First-principles data

formula, symmetry, method, ρλ product along the least favorable axis [×10⁻¹⁶ Ω m²]
LiVS2 (lithium vanadium disulfide), P-3m1, DFT-r2SCAN, 441
V6WMn2, C2/m, DFT-r2SCAN, 11.5